Simulation summary

Calculations on Cr incorporated on the Mn sublattice (Cr(Mn)) in V₃MnGa₂C₂ in P3m1, No. 156 (substituted fraction x = 1/4) with r2SCAN (remark: doubtful) yield a M_tot per cell of 11.69 μ_B.